First-principles data

| Formula | Symmetry | Case | Theory | Remark | Result |
|---|---|---|---|---|---|
| YKCl₄ | P2/c | - | r²SCAN+rVV10 | - | convex hull distance ΔE_hull 47 meV atom⁻¹; cohesive energy 4.32 eV/atom; theoretical density 2.53 g/cm3 |
| SnHgAg₂S₄ | I4̄2m | - | PET-OMat-S (machine-learned potential) | - | shear modulus (VRH average) 15.40 GPa; Young's modulus (Voigt–Reuss–Hill average) 41.91 GPa; single-crystal elastic constant C11 60.81 GPa; single-crystal elastic constant C12 45.18 GPa; single-crystal elastic constant C13 43.80 GPa; single-crystal elastic constant C33 63.95 GPa |
| SnFe₂PbO₆ | Pmn2₁ | - | SevenNet-l3i5 (machine-learned potential) | not the ground state | atomic volume 12 A^3/atom |
| CaYCuSe2S | Cmcm | - | DFT-r2SCAN | - | rigidity modulus 26.7 GPa; E-modulus 69.6 GPa; Poisson's ratio 0.31; theoretical density 4.79 g/cm3; bulk modulus 59.6 GPa; universal anisotropy 2.4 |
| hafnium oxide (010) (Pbca)/orthorhombic SrCaSi(001) | - | - | r²SCAN+rVV10 | - | work of separation 1.34 J/m²; shortest film–substrate distance 2.25 angstrom; interface dipole potential step ΔV 1.44 eV |
| LiEr3Hg2 | Cmmm | - | DFT-r2SCAN | - | E_f -0.4 eV/atom |
| WSi2N4 | R3m | C on N's site | a hydrogen-like model (on r²SCAN+rVV10's band mass) | a hydrogen-like estimate | deepest defect level measured from the nearest band edge 0.18 eV; acceptor transition level of the dopant relative to the valence-band maximum 0.18 eV |
| Cu₂V | Cmcm | cell parameters taken from VAu₂ | DFT-HSE06 | doubtful: the cell isn't fully relaxed | near-Fermi-level density of states (DOS, window half-width ≈ 0.4 eV) 0.308 states/eV per atom; spin polarization near the Fermi level -16.64 %; maximum local spin moment 2.804 Bohr magnetons |
| Pd3HgO6 | Cmmm | - | r²SCAN+rVV10 | - | E_f -0.6 eV/atom |
| MoCaSr₂O₆ | P2₁/c | hole transport | HSE06+SOC | The holes are so heavy that they may hop rather than move in bands, which the calculation assumes | peak τ-scaled power factor σS²/τ at 300 K 12 ×10¹⁰ W/(m K² s); peak τ-scaled power factor σS²/τ at 600 K 13 ×10¹⁰ W/(m K² s) |
| NaGaO₂ (sodium gallate) | Pna2₁ | hole transport | r²SCAN+SOC | - | peak τ-scaled power factor σS²/τ at 300 K 13 ×10¹⁰ W/(m K² s); peak τ-scaled power factor σS²/τ at 600 K 16 ×10¹⁰ W/(m K² s); peak τ-scaled power factor σS²/τ at 900 K 15 ×10¹⁰ W/(m K² s) |
| PtSr₂O₄ | I4₁/acd | - | DFT-r2SCAN | - | ab-plane effective electron mass 1.6 m₀; effective mass of electrons along the crystallographic c axis 32 m₀ |